Computed values

| crystal | symmetry | theory | result |
|---|---|---|---|
| ordered Sr0.2Ca0.8Se | C2/m | r2SCAN+rVV10 | mean Bader charge (Sr) 1.48 e; mean Bader charge (Ca) 1.50 e; mean Bader charge (Se) -1.50 e |
| C9H9NO4 | P-1 | r2SCAN+rVV10 | mean Bader charge (C) 0.21 e; mean Bader charge (H) 0.13 e; mean Bader charge (O) -0.87 e; mean Bader charge (N) 0.37 e |
| Ta3RuRh2 | Imma | r2SCAN | mean Bader charge (Ta) 1.12 e; mean Bader charge (Ru) -1.15 e; mean Bader charge (Rh) -1.11 e |
| Pb3O2(TeO3) | Cmc2_1 | r2SCAN+rVV10 | mean Bader charge (Pb) 1.31 e; mean Bader charge (Te) 2.21 e; mean Bader charge (O) -1.23 e |
| Ti3TaN2 | Cmcm | r2SCAN | mean Bader charge (Ti) 1.23 e; mean Bader charge (Ta) 0.24 e; mean Bader charge (N) -1.97 e |
| Hf6P2S | C2/m | r2SCAN | mean Bader charge (Hf) 0.94 e; mean Bader charge (P) -1.98 e; mean Bader charge (S) -1.69 e |
| PbMnO3 | P2/c | r2SCAN+U+rVV10 | mean Bader charge (Pb) 1.39 e; mean Bader charge (Mn) 1.94 e; mean Bader charge (O) -1.11 e |
| CsRbLiI3 | Cmcm | r2SCAN+rVV10 | mean Bader charge (Cs) 0.82 e; mean Bader charge (Rb) 0.83 e; mean Bader charge (Li) 0.89 e; mean Bader charge (I) -0.85 e |